Simulation summary

formula & space group & functional & remark & result \\
\hline
ZrPtCuAl & F-43m & GGA-PBEsol & - & unit cell volume (16 atoms) 250.5 Å³; volume per atom 15.65 Å³ \\
ordered CrSe0.5Te0.5 & P3m1 & MACE-MPA-0 (machine-learned potential) & not the ground state & unit cell volume 85.40 Å³; number of atoms in the cell 4 \\
NaLi2TeF & P4/mmm & WC & - & unit cell volume (Z = 1) 84.39 Å³ \\
wurtzite boron arsenide & P6_3mc & MS-PBEl & - & unit cell volume (Z = 2) 55.43 Å³; volume per atom 13.86 Å³ \\
Mn2CoAl2Ge & P4/mmm & r²SCAN & - & unit cell volume (Z = 1) 79.92 Å³ \\
CdZnSe2 & P-4m2 & r2SCAN+rVV10 & - & unit cell volume 101.0 Å³; number of formula units Z 1; volume per atom 25.26 Å³ \\
Sc2S & P4/nmm & r2SCAN-L & - & unit cell volume 122.0 Å³; number of formula units Z 2; volume per atom 20.33 Å³ \\
BaCaFeN2 & C2/m & GGA-PBEsol & - & unit cell volume 373.2 Å³; number of atoms in the cell 20 \\
CsBeAs & Imma & r²SCAN & - & unit cell volume 360.0 Å³; number of formula units Z 4 \\
AlGa4NAs4 & R3m & PET-MAD-S 1.6 (machine-learned potential) & - & unit cell volume (hexagonal axes) 604.7 Å³; number of formula units Z 3 \\
powellite (calcium molybdate) & - & GGA-PBE & - & unit cell volume 323.3 Å³; number of atoms in the cell 24 \\
CsRb3Se2 & P-4m2 & r2SCAN-L & - & unit cell volume (6 atoms) 266.9 Å³ \\
Cu6Sn2BiSb & P-6m2 & r²SCAN & - & unit cell volume 182.7 Å³; number of atoms in the cell 10 \\
Hg4SeTe3 & P-4m2 & MACE-MPA-0 (machine-learned potential) & - & unit cell volume 284.4 Å³; number of formula units Z 1 \\
MgCd2Ti3Ru3Ir3 & Imm2 & r²SCAN & - & unit cell volume 362.3 Å³; number of formula units Z 2; volume per atom 15.09 Å³ \\
ordered Sn0.5Si0.5O2 & I-42m & r2SCAN+rVV10 & - & unit cell volume (12 atoms) 136.6 Å³ \\
Zr5GaSn3 & P6_3/mcm & PET-MAD-S 1.6 (machine-learned potential) & - & unit cell volume (18 atoms) 386.3 Å³ \\
KAuBr2 & P6_3/mmc & GGA-PBEsol & - & unit cell volume 353.3 Å³; number of formula units Z 2 \\
Fe5Sn2Ge & I4/mmm & GGA-PBEsol & - & unit cell volume 206.6 Å³; number of formula units Z 2 \\
BiGeS4 & P21/c & r2SCAN+rVV10 & - & unit cell volume 583.2 Å³; number of formula units Z 4 \\
Rb2Zn5Sb4 & Cmcm & r2SCAN+rVV10 & - & unit cell volume (Z = 4) 1151 Å³; volume per atom 26.17 Å³ \\
SrCaCdPb & F-43m & r²SCAN & - & unit cell volume 499.4 Å³; number of atoms in the cell 16 \\
Ge5C3 & I-42m & SCAN+rVV10 & - & unit cell volume (16 atoms) 226.6 Å³; volume per atom 14.16 Å³ \\
CsLa2CuSe4 & Cmcm & r²SCAN & - & unit cell volume 976.3 Å³; number of atoms in the cell 32 \\
Pd2ZrS4 & I4_1/a & r²SCAN & - & unit cell volume (28 atoms) 506.2 Å³ \\
HfPdCu2 & Pmmn & r²SCAN & - & unit cell volume 116.7 Å³; number of atoms in the cell 8; volume per atom 14.59 Å³ \\
Hf6W6BiSb3 & R3 & GGA-PBE & - & unit cell volume (hexagonal axes) 917.4 Å³; number of formula units Z 3 \\
Rb3Ag3P2 & R-3m & r²SCAN & - & unit cell volume (hexagonal axes, Z = 3) 689.8 Å³; volume per atom 28.74 Å³ \\
2H-molybdenum ditelluride & P6_3/mmc & optB86b-vdW & - & unit cell volume (6 atoms) 152.0 Å³ \\
Bi2IrFeO6 & P4mm & MACE-MPA-0 (machine-learned potential) & - & unit cell volume (Z = 1) 138.9 Å³; volume per atom 13.89 Å³ \\
Ta2WCo9 & R3m & r²SCAN & - & unit cell volume (hexagonal axes) 414.6 Å³; number of formula units Z 3 \\
cubic ZrPt3 & - & GGA-PBEsol & - & unit cell volume 63.83 Å³; number of formula units Z 1; volume per atom 15.96 Å³ \\